First-principles data

Crystal; Symmetry; System; Theory; Result
Sr3BO5; I4/mcm, no. 140; -; r2SCAN meta-GGA; "interband part of Im ε(ω) at a photon energy of 0.5 eV 8.3; interband part of Im ε(ω) at a photon energy of 0.75 eV 2.3; interband part of Im ε(ω) at a photon energy of 1 eV 2.4; interband part of Im ε(ω) at a photon energy of 1.25 eV 1.4; interband part of Im ε(ω) at a photon energy of 1.5 eV 0.80; interband part of Im ε(ω) at a photon energy of 2 eV 0.48"
Mg2TeSe; Cm, no. 8; interstitial Te, Δμ at the growth limit of lowest defect ΔH_f; r2SCAN+rVV10 with HSE06 band edges; "defect formation energy at the valence band maximum (q = +3) 1.26 eV; defect formation energy at the valence band maximum (q = +2) 0.49 eV; defect formation energy at the valence band maximum (q = +1) 1.40 eV; defect formation energy at the valence band maximum (q = 0) 2.07 eV"